crystal & space group & functional & valence-band spin-splitting energy [meV] & conduction-electron spin splitting [meV] \\
\hline
Ag1 Ge1 In1 O4 & #82 & r2SCAN + spin-orbit coupling & 62 & 0.00 \\